Calculated properties

According to r2SCAN+rVV10, Rb2MnBr6 in Fm-3m has a magnetic moment of 0.00 μB/formula unit.
According to DFT-r2SCAN, NiPd4Pt3 in I4/mmm has a magnetic moment of 0.00 μB/formula unit.
According to DFT-r2SCAN, Sc2Zr2Co2In5 in P2/m has a total spin moment of 0.00 μB/formula unit.
According to HSEsol, K2Li2TiS4 in Ibam has a magnetic moment per formula unit of 0.00 μB.
At the DFT-HSE06 level, Sr3Fe2SnO9 in P-3m1 shows a magnetic moment of 8.00 μB/formula unit.
According to DFT-r2SCAN, rock-salt LuN has a total magnetic moment of 0.00 μB per formula unit.
According to DFT-r2SCAN, Nb2Ga2GeSi in Pmma has a net magnetisation per formula unit of 0.00 μB.
At the HSE06+D3 level, kesterite Cu2ZnGeTe4 shows a total magnetic moment per formula unit of 0.00 μB.
At the DFT-r2SCAN level, Ag3Bi5Br12 in R3 shows a total spin moment of 0.00 μB per formula unit.
At the DFT-r2SCAN level, LiPdCdIn in F-43m shows a net moment per formula unit of 0.00 μB.
At the SCAN level, Mn4CuGaC2 in P-6m2 (remark: other calculations of this phase find no net moment) shows a magnetic moment of 10.30 μB per formula unit.
At the DFT-PBE level, Fe2Co3Pt3 in P4mm (remark: another spin order may be lower) shows a total magnetic moment of 11.82 μB per formula unit.
According to r2SCAN0, tetragonal BaO2 in I4/mmm has a net magnetisation per formula unit of 0.00 μB.
According to DFT-r2SCAN, Si15N19 in C2/m has a magnetic moment of 0.00 μB per formula unit.
According to r2SCAN+U, Cs2FeTiO4 in C2 (remark: the magnetic order is undecided) has a total spin moment of 4.0 μB/formula unit.
According to DFT-r2SCAN, Mn3Co4Rh2Ge3 in P-3m1 has a net magnetic moment of 15.17 μB per formula unit.
At the DFT-r2SCAN level, Zr2(CN2)N2 in P2_1/c shows a net magnetisation per formula unit of 0.00 μB.
At the DFT-PBEsol level, Li5MnPt6 in Immm (remark: not the ground state) shows a magnetic moment per formula unit of 3.86 μB.
According to r2SCAN+U, Sr2AlUO6 in Fm-3m has a total spin moment per formula unit of 0.00 μB.
According to DFT-r2SCAN, MgMnRh2 in Fm-3m has a net moment per formula unit of 0.00 μB.
At the r2SCAN+rVV10 level, NaGaS2 in C2/c shows a magnetic moment of 0.00 μB/formula unit.
According to WC, L12 Ni3Pt in Pm-3m has a total spin moment of 2.36 μB per formula unit.
According to DFT-PBE, CsSr4Ge5 in Cmcm has a total spin moment of 0.00 μB per formula unit.
At the r2SCAN+rVV10 level, CsBaCl3 in I4/mcm shows a total moment μ_tot of 0.00 μB per formula unit.
At the r2SCAN+rVV10 level, In2TiTe4 in I-4 shows a net magnetic moment of 0.00 μB per formula unit.
At the DFT-r2SCAN level, Hf2PtAl in Amm2 shows a net magnetic moment of 0.00 μB per formula unit.
At the DFT-PBEsol level, Ba2DyBiO6 in Fm-3m (remark: other calculations of this phase find no net moment) shows a net moment of 5.01 μB/formula unit.
At the r2SCAN+rVV10 level, Au3TaTe4 in P-43m shows a total spin moment of 0.00 μB/formula unit.
At the DFT-r2SCAN level, Hf2Co2Al in P4/mbm shows a magnetic moment of 0.00 μB per formula unit.
At the DFT-HSE06 level, MgZnSeS in P3m1 shows a total magnetic moment of 0.00 μB/formula unit.
At the r2SCAN+rVV10 level, ZnNiF6 in R-3 shows a net moment per formula unit of 0.00 μB.
At the DFT-HSE06 level, K2Li2GeS4 in P2/c shows a total magnetic moment per formula unit of 0.00 μB.